Computed values

## Al2InSc3N6 [Cm, monoclinic]
MACE-MPA-0 (machine-learned potential) results
cell volume V (Z = 2): 321.7 Å³

## Rb2Te5 [C2/m, monoclinic]
r2SCAN meta-GGA results
cell volume V (Z = 2): 565.1 Å³

## PtRu2Sc3 [P4/mmm, tetragonal]
r2SCAN meta-GGA results
cell volume V (6 atoms): 99.96 Å³
volume per atom: 16.66 Å³

## NbLiS3 [R3c, rhombohedral]
PET-MAD-S 1.6 (machine-learned potential) results
cell volume V (hexagonal axes): 581.0 Å³
number of atoms in the cell: 30
volume per atom: 19.37 Å³

## tetragonal WO3 [P4/nmm, tetragonal]
PET-OMAD-S (machine-learned potential) results
cell volume V (8 atoms): 111.3 Å³
volume per atom: 13.91 Å³

## PtSeTe [P63mc, hexagonal]
r2SCAN+D3(BJ) results
cell volume V (6 atoms): 139.2 Å³
volume per atom: 23.20 Å³

## face-centered cubic Nb
GFN1-xTB (tight binding) results
cell volume V: 76.57 Å³
number of atoms in the cell: 4

## Bi3O4Br [P4/mmm]
PBEsol+D3 results
cell volume V: 140.5 Å³
number of formula units Z: 1